DFT results

With DFT-r2SCAN, we obtain for Hf₃Ba₈Sb₄O₂₄ (100) (space group Pm3̄m, cubic) a surface IP of 6.0 eV.
With DFT-HSE06, we obtain for defect chalcopyrite zinc selenogallate (102) (ZnGa₂Se₃ termination above Se, from the bulk band edges) a surface IP of 6.6 eV.
Calculations on orthorhombic thallous iodide (111) (Tl termination above I, from the bulk band edges) with DFT-HSE06 yield a surface IP of 5.8 eV. When TlI (Cmcm) is measured, the surface ionisation energy is 5.6 eV (p-type).
Calculations on the (100) surface of TlNO3-III (space group Pnma) (ending in O over O and NO2, from the bulk band edges) with DFT-HSE06 yield a surface IP of 7.6 eV.
Calculations on Cd₂Cs₄GeSiTe₈ (110) (space group P4̄2m, tetragonal) with r2SCAN+rVV10 yield a surface IP of 3.2 eV.
With DFT-HSE06, we obtain for HgP₂ (0001) (space group P6₃/mmc, hexagonal) (a half layer of Hg termination above P, from the bulk band edges) a surface IP of 4.8 eV.
Calculations on hafnium titanate (010) (space group P1̄, triclinic) (O termination above O and Ti, from the bulk band edges) with DFT-HSE06 yield a surface IP of 8.7 eV.
With r2SCAN+rVV10, we obtain for Au₂Tl₂P₂Se₆ (010) (space group C2/m, monoclinic) (2 Se (out of AuSe₂) termination above Au (out of AuSe₂) and Tl₂P₂Se₂, from the bulk band edges) a surface IP of 5.5 eV.